Computed values

| Crystal | Space group | System | Functional | Theoretical VBM–CBM gap [eV] |
|---|---|---|---|---|
| VNi | P4/mmm | -0.5% strain applied along the [001] axis | r2SCAN | 0.00 |
| Ca2AgCuF8 | P-1 | - | r²SCAN+U | 1.33 |